Calculations on Au2Pd2Sr3Si4 (#71) with DFT-r2SCAN yield a Pd-site Vzz of 6.48 ×10²¹ V/m², a ηQ(Pd) of 0.02, a magnitude of CQ(Pd) of 103 MHz and a highest ν_NQR(Pd) of 31.0 MHz.

Calculations on CsNaTl2Br8 (I-4) with r²SCAN+rVV10 yield a Cs-site Vzz of -0.42 ×10²¹ V/m², a ηQ(Cs) of 0.00, a magnitude of CQ(Cs) of 0.035 MHz, a highest ν_NQR(Cs) of 0.007 MHz, a Na-site Vzz of 0.24 ×10²¹ V/m² and a ηQ(Na) of 0.00.